Calculated properties

With r²SCAN, we obtain for CaPd2Si2 in P4/nmm an electron occupation of the 4d subshell per palladium atom of 9.3, a mean energy of the filled palladium 4d states measured from the Fermi level of -4.14 eV, an electron occupation of the 3p subshell per silicon atom of 3.1 and a mean energy of the filled silicon 3p states measured from the Fermi level of -3.41 eV.